Formula; Space group; System; Method; Remark; Result
monoclinic ZrO₂; -; complex formed by gallium replacing zirconium and silicon replacing zirconium; HSE06; "some electrons of Ga_Zr–Si_Zr(-3) may be the host's own; the host may rearrange around Ga_Zr–Si_Zr(-3); a level of Ga_Zr–Si_Zr may be missing"; metastable transition level above valence band (-2/-3) 4.96 eV
monoclinic HfO₂; P2₁/c; complex formed by carbon replacing oxygen and tin replacing hafnium; HSE06; "the host may rearrange around C_O–Sn_Hf(+6); C_O–Sn_Hf(+6) may not be converged"; "metastable transition level above valence band (+6/+5) 2.14 eV; metastable transition level below conduction band (+6/+5) 3.55 eV"
InGaZnO₄; P2/m; complex formed by fluorine replacing oxygen and tin replacing gallium, ordered alloy phase; r²SCAN; -; metastable transition level above valence band (+1/0) 1.48 eV
monoclinic Ga₂O₃; -; complex formed by chlorine replacing oxygen and germanium replacing gallium; HSE06; -; "metastable transition level above valence band (+2/+1) 4.01 eV; metastable transition level below conduction band (+2/+1) 0.18 eV; metastable transition level above valence band (+1/0) 3.65 eV; metastable transition level below conduction band (+1/0) 0.53 eV"
wurtzite AlN; P6₃mc; complex formed by calcium replacing aluminum and germanium replacing aluminum; HSE06; -; "metastable transition level above valence band (0/-1) 5.52 eV; metastable transition level below conduction band (0/-1) 0.08 eV; metastable transition level above valence band (-1/-2) 4.76 eV; metastable transition level below conduction band (-1/-2) 0.84 eV"
anatase (TiO₂); -; complex formed by fluorine replacing oxygen and a titanium vacancy; r²SCAN; -; "metastable transition level above valence band (-1/-2) 1.23 eV; metastable transition level above valence band (-2/-3) 0.28 eV"
α-quartz SiO2; P3221; F on O's site; r²SCAN; -; "metastable transition level above valence band (+1/0) 4.51 eV; metastable transition level above valence band (0/-1) 4.10 eV"
beta-Si₃N₄; -; complex formed by germanium replacing silicon and a nitrogen vacancy; HSE06; -; "metastable transition level above valence band (+3/+2) 0.57 eV; metastable transition level below conduction band (+3/+2) 5.21 eV"
HfZrO4; Pc; Mg on Hf's site next to Mg on Hf's site, an ordered alloy; HSE06; "Mg_Hf–Mg_Hf(-4) can rearrange into a lower defect; Mg_Hf–Mg_Hf(-4) may not be converged"; "metastable transition level above valence band (-3/-4) 1.69 eV; metastable transition level below conduction band (-3/-4) 3.90 eV"
sinoite (Si₂N₂O); -; complex formed by fluorine replacing oxygen and hydrogen in an interstitial position; HSE06; the host may rearrange around F_O–H_i(0); "metastable transition level above valence band (+1/0) 0.84 eV; metastable transition level below conduction band (+1/0) 5.77 eV; metastable transition level above valence band (0/-1) 6.06 eV; metastable transition level below conduction band (0/-1) 0.55 eV"